- La2P3 (space group R-3m): DFT-r2SCAN interband ε_2 at 3 eV 13, interband ε_2 at 5 eV 7.7
- CdBeS2 (space group P-4m2): DFT-r2SCAN nearest-neighbour Be–S distance 2.16 angstrom, nearest-neighbour Cd–S distance 2.51 angstrom
- La2PdS3 (space group C2/c): DFT-HSE06 calculated E_g (direct) 1.79 eV, calculated band gap with SOC 1.67 eV
- 1T-ZrTe2 (space group P-3m1): r2SCAN+D4 exfoliation energy 16.1 meV/Å²
- Li2Y2Ge3 (space group Cmcm): DFT-r2SCAN reflectance at 450 nm 47 %, reflectance at 550 nm 47 %, reflectance at 633 nm 47 %, reflectance at 650 nm 46 %
- Fd-3m Si(111) on R-3m RbHoO2(10-14): r2SCAN+rVV10 with HSE06 band edges (remark: 4f levels left out) valence band discontinuity ΔE_v (positive if higher in Si) 2.09 eV, conduction band discontinuity ΔE_c (positive if higher in Si) -1.86 eV
- V2OF5 (space group Pc): r2SCAN+U net spin moment 0.38 Bohr magnetons per atom
- Ca5Al2Ge2N8 (space group Pbcn): DFT-r2SCAN electric field gradient V_zz at Al 2.78 ×10²¹ V/m², EFG asymmetry parameter η at the Al site 0.67, absolute value of the nuclear quadrupole coupling constant of aluminum 9.85 MHz, Al NQR frequency ν_NQR (highest line) 2.75 MHz, electric field gradient V_zz at Ge 11.1 ×10²¹ V/m², EFG asymmetry parameter η at the Ge site 0.76
- La2Pd2SbAs (space group P-6m2): DFT-r2SCAN absolute value of the nuclear quadrupole coupling constant of antimony 79.7 MHz, Sb NQR frequency ν_NQR (highest line) 23.9 MHz, electric field gradient V_zz at As -10.5 ×10²¹ V/m², EFG asymmetry parameter η at the As site 0.00, absolute value of the nuclear quadrupole coupling constant of arsenic 79.2 MHz, As NQR frequency ν_NQR (highest line) 39.6 MHz
- amorphous zirconium magnesium oxynitride (Zr0.69Mg0.31O1.167N0.349): r2SCAN with HSE06's shift (remark: a learned potential made the glass) calculated band gap energy by the Tauc method 3.706 eV, index of refraction at 633 nm 2.247
- AgZnPS4 (space group Pna21), (110) surface, ending in S over AgS, from the bulk band edges: DFT-r2SCAN conduction band minimum below the vacuum level 4.09 eV
- TlHg3Se2 (space group C2/m): r2SCAN+rVV10 avg. Bader charge (Tl) 0.57 e, avg. Bader charge (Hg) 0.21 e, avg. Bader charge (Se) -0.60 e
- BaMg3TiN4 (space group Cm), point defect K_Ba: r2SCAN with HSE06 band edges (remark: further charges may be stable) free-to-bound emission linewidth at room temperature (electron capture in charge state 0) 0.44 eV
- RuRhCdSn (space group F-43m): DFT-PBEsol density of electronic states g(E) within roughly 0.2 eV on either side of the Fermi level 0.351 states/eV per atom, average v_F 6.570 10⁵ m/s, arithmetic mean of the Voigt and Reuss shear moduli 80.94 GPa, VRH Young's modulus 212.1 GPa, stiffness matrix element C11 268.3 GPa, stiffness matrix element C12 145.6 GPa
- Tl4O3 (space group P2_1/m): r2SCAN + spin-orbit coupling (remark: The undoped crystal's own electrons and holes change the coefficient by 10 μV/K or more up to 10¹⁸ per cm³ at 900 K, and the second set's often at heavier doping and lower temperature too. Those values hang on the gap, and on giving electrons and holes the same relaxation time. r2SCAN usually makes a gap too narrow. HSE06 gives these bands a gap of 1.19 eV) undoped conductivity σ divided by scattering time τ at 600 K 0.0012 ×10¹⁸ per Ω m s, undoped conductivity σ divided by scattering time τ at 900 K 0.041 ×10¹⁸ per Ω m s
- In4PAsBi2 (space group P-42m): DFT-r2SCAN calculated electronic band gap 0.00 eV